compound, symmetry, case, theory, remark, result
Zn3BeS4, I-42m, "Li substituting for Be (Li_Be), in the growth environment that most promotes this defect", r2SCAN with HSE06 band edges, -, formation energy at the VBM for charge state +1 1.27 eV; formation energy at the VBM for charge state 0 1.35 eV; formation energy at the VBM for charge state -1 1.76 eV
BaZn(BO3)F, P-6, "S on F's site, in the growth that favours it most", r2SCAN with HSE06 band edges, further charges may be stable, formation energy at the VBM for charge state -1 4.45 eV
shcherbinaite (V2O5), -, "Ti substituting for vanadium (Ti_V), in the growth environment that most promotes this defect", r2SCAN+rVV10 with HSE06 band edges, -, formation energy at the VBM for charge state +2 -0.87 eV; formation energy at the VBM for charge state 0 2.12 eV; formation energy at the VBM for charge state -1 3.43 eV
La2Ta3O8S2, Pnnm, "O-site vacancy (V_O), 4g site at (0.13, 0.55, 0), under growth conditions most favorable to the defect", r2SCAN with HSE06 band edges, further charges may be stable, formation energy at the VBM for charge state 0 1.86 eV
rhombohedral BaTiO3, -, "Al substituting for Ti (Al_Ti), in the growth environment that most promotes this defect", r2SCAN with HSE06 band edges, -, formation energy at the VBM for charge state -1 2.31 eV
schafarzikite-type MgSb2O4, -, "Sn substituting for Sb (Sn_Sb), in the growth environment that most promotes this defect", r2SCAN with HSE06 band edges, further charges may be stable, formation energy at the VBM for charge state 0 1.41 eV; formation energy at the VBM for charge state -1 2.99 eV
Ga2GeSe, I-42d, "N on Ge's site, in the growth that favours it most", r2SCAN with HSE06 band edges, -, formation energy at the VBM for charge state +1 1.28 eV; formation energy at the VBM for charge state -1 3.23 eV
Li5La5Si4N12, P-4b2, "Al substituting for Si (Al_Si), in the growth environment that most promotes this defect", r2SCAN with HSE06 band edges, further charges may be stable, formation energy at the VBM for charge state +1 1.73 eV; formation energy at the VBM for charge state 0 1.63 eV; formation energy at the VBM for charge state -1 2.37 eV
Ba2ZrTiO6, Fm-3m, "Zr-on-Ti antisite defect (Zr_Ti), in the growth environment that most promotes this defect", r2SCAN with HSE06 band edges, -, formation energy at the VBM for charge state 0 0.19 eV
Ge(TeO3)2, P21/c, "Sb substituting for Ge (Sb_Ge), in the growth environment that most promotes this defect", r2SCAN with HSE06 band edges, -, formation energy at the VBM for charge state +1 -2.68 eV; formation energy at the VBM for charge state 0 1.71 eV; formation energy at the VBM for charge state -1 5.25 eV
BiPS4, Ibca, "interstitial S, in the growth that favours it most", r2SCAN+rVV10 with HSE06 band edges, -, formation energy at the VBM for charge state +2 -1.52 eV; formation energy at the VBM for charge state +1 0.06 eV; formation energy at the VBM for charge state 0 0.95 eV; formation energy at the VBM for charge state -1 3.93 eV; formation energy at the VBM for charge state -2 5.17 eV
Ag7TaS6, Pc, "Ti substituting for Ta (Ti_Ta), in the growth environment that most promotes this defect", r2SCAN with HSE06 band edges, -, formation energy at the VBM for charge state +1 1.23 eV; formation energy at the VBM for charge state 0 0.78 eV; formation energy at the VBM for charge state -1 0.87 eV
B1 MgO, -, "Tm substituting for Mg (Tm_Mg), in the growth environment that most promotes this defect", r2SCAN with HSE06 band edges, further charges may be stable, formation energy at the VBM for charge state +1 -3.22 eV; formation energy at the VBM for charge state 0 3.17 eV
AgAl3As2Se2, P-4m2, "As-site vacancy (V_As), in the growth environment that most promotes this defect", r2SCAN with HSE06 band edges, further charges may be stable, formation energy at the VBM for charge state +1 3.27 eV; formation energy at the VBM for charge state 0 4.60 eV; formation energy at the VBM for charge state -1 5.50 eV; formation energy at the VBM for charge state -2 7.60 eV; formation energy at the VBM for charge state -3 9.51 eV
MgCdTe2, R3m, "N on Te's site, site 3a at 0 0 0.37, in the growth that favours it most", r2SCAN+rVV10 with HSE06 band edges, -, formation energy at the VBM for charge state +1 3.03 eV; formation energy at the VBM for charge state 0 2.88 eV; formation energy at the VBM for charge state -1 2.99 eV
Ruddlesden–Popper Ba3Zr2O7, -, "Zr self-interstitial (Zr_i), in the growth environment that most promotes this defect", r2SCAN with HSE06 band edges, further charges may be stable, formation energy at the VBM for charge state +4 -9.79 eV; formation energy at the VBM for charge state +3 -5.77 eV
Zn4B6O13, I-43m, "C on O's site, site 2a at 0 0 0, in the growth that favours it most", r2SCAN with HSE06 band edges, -, formation energy at the VBM for charge state 0 3.72 eV; formation energy at the VBM for charge state -1 6.28 eV; formation energy at the VBM for charge state -2 10.54 eV
sphalerite ZnTe, -, "O substituting for Te (O_Te), in the growth environment that most promotes this defect", r2SCAN+rVV10 with HSE06 band edges, -, formation energy at the VBM for charge state 0 1.78 eV; formation energy at the VBM for charge state -1 3.46 eV; formation energy at the VBM for charge state -2 5.64 eV; formation energy at the VBM for charge state -3 8.59 eV
Mg3ZnO4, P-43m, "interstitial Mg, in the growth that favours it most", r2SCAN with HSE06 band edges, further charges may be stable, formation energy at the VBM for charge state +2 -2.24 eV
stannite Cu2HgGeS4, -, "Ge-on-Cu antisite defect (Ge_Cu), in the growth environment that most promotes this defect", r2SCAN with HSE06 band edges, further charges may be stable, formation energy at the VBM for charge state +3 0.36 eV; formation energy at the VBM for charge state +2 0.68 eV; formation energy at the VBM for charge state +1 1.01 eV; formation energy at the VBM for charge state 0 2.09 eV
ZnGa3ON3, P1, "N on O's site, site 1a at 0.16 0.83 0.45, in equilibrium with the phases into which the crystal would decompose", r2SCAN with HSE06 band edges, further charges may be stable, formation energy at the VBM for charge state +1 2.59 eV; formation energy at the VBM for charge state 0 2.17 eV; formation energy at the VBM for charge state -1 2.51 eV
RbZn4(BO3)3, P2/c, "Mn substituting for Zn (Mn_Zn), 4g site at (0.21, 0.33, 0.56), under growth conditions most favorable to the defect", r2SCAN with HSE06 band edges, -, formation energy at the VBM for charge state +2 -2.47 eV; formation energy at the VBM for charge state +1 -1.69 eV; formation energy at the VBM for charge state -1 5.39 eV
Cu2InAlSe4, I-42m, "Al-site vacancy (V_Al), in the growth environment that most promotes this defect", r2SCAN with HSE06 band edges, further charges may be stable, formation energy at the VBM for charge state -3 3.98 eV
Ca3Al2P4, C2/c, "Al-on-Ca antisite defect (Al_Ca), 4e position (0, 0.1, 0.25), grown under conditions most conducive to this defect", r2SCAN with HSE06 band edges, -, formation energy at the VBM for charge state +1 0.51 eV; formation energy at the VBM for charge state 0 1.79 eV; formation energy at the VBM for charge state -1 3.41 eV; formation energy at the VBM for charge state -2 5.82 eV